Calculated properties

Compound & Symmetry & Functional & Result \\
\hline
hexagonal Hf$_{4}$Al$_{3}$ & P6/mmm & r²SCAN & interband contribution to ε$_{2}$ at 3 eV 13; interband contribution to ε$_{2}$ at 5 eV 8.8 \\
tetragonal MgGa & I4$_{1}$/a & r²SCAN & interband contribution to ε$_{2}$ at 0.5 eV 66; interband contribution to ε$_{2}$ at 0.75 eV 65; interband contribution to ε$_{2}$ at 1 eV 58; interband contribution to ε$_{2}$ at 1.25 eV 48; interband contribution to ε$_{2}$ at 1.5 eV 50; interband contribution to ε$_{2}$ at 2 eV 42 \\
tetragonal MgVPt$_{2}$ & P4/mmm & r²SCAN & interband contribution to ε$_{2}$ at 0.5 eV 78; interband contribution to ε$_{2}$ at 0.75 eV 65; interband contribution to ε$_{2}$ at 1 eV 61; interband contribution to ε$_{2}$ at 1.25 eV 39; interband contribution to ε$_{2}$ at 1.5 eV 35; interband contribution to ε$_{2}$ at 2 eV 24 \\
orthorhombic Ba$_{3}$NiSn$_{4}$ & Pmmn & r²SCAN & interband contribution to ε$_{2}$ at 3 eV 13; interband contribution to ε$_{2}$ at 5 eV 6.8 \\
monoclinic Li$_{4}$Cd & C2/m & r²SCAN & interband contribution to ε$_{2}$ at 3 eV 5.3; interband contribution to ε$_{2}$ at 5 eV 1.7 \\
orthorhombic Zr$_{3}$SnN & Cmcm & r²SCAN & interband contribution to ε$_{2}$ at 3 eV 13; interband contribution to ε$_{2}$ at 5 eV 8.3 \\
Sc2MgC & P63/mmc & r²SCAN & interband contribution to ε$_{2}$ at 0.5 eV 85; interband contribution to ε$_{2}$ at 0.75 eV 69; interband contribution to ε$_{2}$ at 1 eV 30; interband contribution to ε$_{2}$ at 1.25 eV 13; interband contribution to ε$_{2}$ at 1.5 eV 9.8; interband contribution to ε$_{2}$ at 2 eV 10 \\
inverse Heusler Fe$_{2}$NiAl & - & r²SCAN & interband contribution to ε$_{2}$ at 3 eV 13; interband contribution to ε$_{2}$ at 5 eV 6.7 \\